Within r²SCAN, Rh3Sn7 (Im-3m) is found to have a unit cell volume of 834.4 Å³ and a number of formula units Z of 4.

Ir6Cu3AlIn2 (C2/m) was studied in PET-OMat-S (machine-learned potential), where its unit cell volume (24 atoms) equals 356.4 Å³ and its volume per atom equals 14.85 Å³.

Within r²SCAN, Hf2SnSiO8 (Pmmm) is found to have a volume of the unit cell of 135.1 Å³ and a number of formula units Z of 1.

Within r²SCAN+rVV10, Th5OsTe4 (P4/m) is found to have a conventional cell volume of 274.7 Å³ and a number of atoms in the cell of 10.

C6H6N2O4Se (Cc) was studied in HSE06+D3, where its conventional cell volume (Z = 4) equals 809.1 Å³ and its volume per atom equals 10.65 Å³.

1T-hafnium diselenide (P-3m1) was studied in LDA, where its volume of the conventional unit cell equals 69.85 Å³ and its number of formula units Z equals 1.

Within r²SCAN, K3Si3B2O10Cl (C2) is found to have a conventional cell volume (Z = 2) of 538.5 Å³.

Zr5Te4 (I4/m) was studied in r²SCAN, where its unit cell volume (Z = 2) equals 457.9 Å³ and its volume per atom equals 25.44 Å³.

Within r²SCAN+rVV10, Ge2SiH (P1) is found to have a cell volume V of 432.5 Å³ and a number of atoms in the cell of 24.

Within PBE+D3(BJ), InGaSSe (P-6m2) is found to have a unit cell volume (8 atoms) of 200.1 Å³ and a volume per atom of 25.01 Å³.

Within SevenNet-l3i5 (machine-learned potential), Sc6O4N (C2) is found to have a unit cell volume (Z = 2) of 274.2 Å³.

Within r²SCAN, TlUVO6 (P21/c) is found to have a volume of the unit cell (Z = 4) of 612.4 Å³ and a volume per atom of 17.01 Å³.